Simulation summary

Within r2SCAN+rVV10, Cs2LiScBr6 (space group R-3m) is found to have an energy above the hull (EAH) of 0.0 meV atom⁻¹, an E_coh per atom of 3.65 eV per atom and a density of 4.21 g cm⁻³.
Within r²SCAN, CsLiZnS2 (space group I-4m2) is found to have an energy above the hull (EAH) of 0.0 meV atom⁻¹, an E_coh per atom of 3.27 eV per atom and a density of 3.86 g cm⁻³.
Within r2SCAN+rVV10, CsRbPbBr4 (space group I4mm) is found to have an energy above the hull (EAH) of 61 meV atom⁻¹, an E_coh per atom of 3.10 eV per atom, a density of 4.13 g cm⁻³ and a formation energy per atom including spin-orbit coupling of -1.536 eV per atom.
C14H16MgN2O12 (space group P-1) was studied in r2SCAN+rVV10, where its energy above the hull (EAH) equals 304 meV atom⁻¹, its E_coh per atom equals 4.83 eV per atom and its density equals 1.71 g cm⁻³.
PuO(CO₃) (space group P6₃/mmc, no. 194) was studied in r2SCAN+U, where its energy above the hull (EAH) equals 36 meV atom⁻¹ and its density equals 5.93 g cm⁻³.
NaSi₃As₃ (space group Pbam, no. 55) was studied in r²SCAN, where its energy above the hull (EAH) equals 0.0 meV atom⁻¹, its E_coh per atom equals 3.66 eV per atom and its density equals 3.33 g cm⁻³.
Within r²SCAN, K₂B₁₀O₁₄(OH)₄·H₂O (space group P-1, no. 2) is found to have an energy above the hull (EAH) of 0.0 meV atom⁻¹, an E_coh per atom of 5.79 eV per atom and a density of 2.13 g cm⁻³.
Within r2SCAN+rVV10, C₈H₈ClCuN₂ (space group P-1, no. 2) is found to have an energy above the hull (EAH) of 170 meV atom⁻¹, an E_coh per atom of 4.90 eV per atom and a density of 1.82 g cm⁻³.
RbLu(SeO₃)₂ (space group P6₃mc, no. 186) was studied in r²SCAN, where its energy above the hull (EAH) equals 0.0 meV atom⁻¹, its E_coh per atom equals 4.63 eV per atom and its density equals 4.82 g cm⁻³.
Within r²SCAN, Sr2PtTiO6 (space group I4/m) is found to have an energy above the hull (EAH) of 0.0 meV atom⁻¹, an E_coh per atom of 5.69 eV per atom, a density of 7.06 g cm⁻³ and a formation energy per atom including spin-orbit coupling of -2.603 eV per atom.
Within r²SCAN, Sc₂TiSe₄ (space group C2/m, no. 12) is found to have an energy above the hull (EAH) of 20 meV atom⁻¹, an E_coh per atom of 5.02 eV per atom and a density of 4.75 g cm⁻³.
Cu2Sc2Ge4O13 (space group P21/m) was studied in r2SCAN+U, where its energy above the hull (EAH) equals 8 meV atom⁻¹ and its density equals 4.52 g cm⁻³.
PbBi2Ta2O9 (space group Cmcm) was studied in r²SCAN, where its energy above the hull (EAH) equals 12 meV atom⁻¹, its E_coh per atom equals 5.75 eV per atom, its density equals 9.74 g cm⁻³ and its formation energy per atom including spin-orbit coupling equals -2.161 eV per atom.
C₂₄H₃₄N₂O₂Si₂ (space group P-1, no. 2) was studied in r2SCAN+rVV10, where its energy above the hull (EAH) equals 180 meV atom⁻¹, its E_coh per atom equals 4.71 eV per atom and its density equals 1.28 g cm⁻³.
Within r2SCAN+rVV10, C11H8IN3O (space group P-1) is found to have an energy above the hull (EAH) of 281 meV atom⁻¹, an E_coh per atom of 5.13 eV per atom, a density of 2.10 g cm⁻³ and a formation energy per atom including spin-orbit coupling of -0.035 eV per atom.
Within r²SCAN, hexagonal beta-CuSCN is found to have an energy above the hull (EAH) of 286 meV atom⁻¹, an E_coh per atom of 4.68 eV per atom and a density of 2.98 g cm⁻³. Experimentally, CuSCN (phase not stated) has a density of 2843 kg/m³ (298 K).
Within r²SCAN, NiPd₃ (space group Cmcm, no. 63) is found to have an energy above the hull (EAH) of 32 meV atom⁻¹, an E_coh per atom of 4.23 eV per atom and a density of 11.12 g cm⁻³.
Within r²SCAN, Ge5F12 (space group P21/c) is found to have an energy above the hull (EAH) of 0.0 meV atom⁻¹, an E_coh per atom of 4.08 eV per atom and a density of 3.83 g cm⁻³.
Within r2SCAN+rVV10, CoS6F2 (space group P-1) is found to have an energy above the hull (EAH) of 199 meV atom⁻¹, an E_coh per atom of 3.36 eV per atom and a density of 2.98 g cm⁻³.
Within r²SCAN, Sr₂TmTaO₆ (space group P2₁/c, no. 14) (remark: 4f levels left out) is found to have an energy above the hull (EAH) of 0.0 meV atom⁻¹, a density of 7.47 g cm⁻³ and a formation energy per atom including spin-orbit coupling of -3.505 eV per atom.
Within r2SCAN+rVV10, Ca(SCN)2·4H2O (space group P3221) is found to have an energy above the hull (EAH) of 120 meV atom⁻¹, an E_coh per atom of 4.22 eV per atom and a density of 1.71 g cm⁻³.
Within r²SCAN, Rb₂SrPbF₆ (space group Fm-3m, no. 225) is found to have an energy above the hull (EAH) of 79 meV atom⁻¹, an E_coh per atom of 4.26 eV per atom, a density of 4.46 g cm⁻³ and a formation energy per atom including spin-orbit coupling of -3.087 eV per atom.
Within r2SCAN+rVV10, PrPdI (space group P-3m1) (remark: 4f levels left out) is found to have an energy above the hull (EAH) of 19 meV atom⁻¹, a density of 6.54 g cm⁻³ and a formation energy per atom including spin-orbit coupling of -1.160 eV per atom.
Within r²SCAN, Y(OH)₂F (space group P2₁/m, no. 11) is found to have an energy above the hull (EAH) of 0.0 meV atom⁻¹, an E_coh per atom of 5.21 eV per atom and a density of 4.10 g cm⁻³.
Li₄ZnCl₆ (space group Cc, no. 9) was studied in r²SCAN, where its energy above the hull (EAH) equals 41 meV atom⁻¹, its E_coh per atom equals 3.26 eV per atom and its density equals 2.11 g cm⁻³.
Within r2SCAN+rVV10, Ba9S2Br14 (space group P-3) is found to have an energy above the hull (EAH) of 58 meV atom⁻¹, an E_coh per atom of 4.36 eV per atom and a density of 4.08 g cm⁻³.
Within r2SCAN+rVV10, GaPTeSe₃ (space group P1, no. 1) is found to have an energy above the hull (EAH) of 59 meV atom⁻¹, an E_coh per atom of 3.13 eV per atom, a density of 4.67 g cm⁻³ and a formation energy per atom including spin-orbit coupling of -0.267 eV per atom.
Within r²SCAN, Li₂WO₄(IV) is found to have an energy above the hull (EAH) of 7 meV atom⁻¹, an E_coh per atom of 5.63 eV per atom, a density of 6.04 g cm⁻³ and a formation energy per atom including spin-orbit coupling of -2.407 eV per atom. When Li2WO4 (trigonal, R-3) is measured, the formation enthalpy is -1604 kJ/mol.
C8H24Cl2N2Si4 (space group P21/c) was studied in r2SCAN+rVV10, where its energy above the hull (EAH) equals 29 meV atom⁻¹, its E_coh per atom equals 4.14 eV per atom and its density equals 1.28 g cm⁻³.
Within r2SCAN+rVV10, C10H16N2O8 (space group P-1) is found to have an energy above the hull (EAH) of 161 meV atom⁻¹, an E_coh per atom of 4.66 eV per atom and a density of 1.63 g cm⁻³.
Within r²SCAN, Ce₄ZrO₁₀ (space group R-3m, no. 166) is found to have an energy above the hull (EAH) of 29 meV atom⁻¹, an E_coh per atom of 7.03 eV per atom and a density of 6.96 g cm⁻³.
CaSnTeO₆ (space group P312, no. 149) was studied in r²SCAN, where its energy above the hull (EAH) equals 0.0 meV atom⁻¹, its E_coh per atom equals 4.69 eV per atom, its density equals 5.25 g cm⁻³ and its formation energy per atom including spin-orbit coupling equals -1.937 eV per atom.